Within HSE06+BSE, BaSb2Ga2O7 (R32) is found to have a binding energy E_b of the lowest-energy direct exciton of 0.855 eV, an optical gap (lowest bright exciton) of 3.690 eV and a n_BSE(589 nm) of 2.047.